{"formula": "AgZn2GaSe4", "sg": "I-42m", "case": "Mg on Ga's site", "xc": "r2SCAN with HSE06 band edges", "remark": "further charges may be stable", "number of unpaired spins in charge state 0": 1, "number of unpaired spins in charge state -1": 0.00}